Computed values

| compound | symmetry | theory | computed Eg^dir [eV] | computed band-gap energy (incl. SOC) [eV] |
|---|---|---|---|---|
| Cu2TiS3 | P21/m | HSE | 1.27 | 1.22 |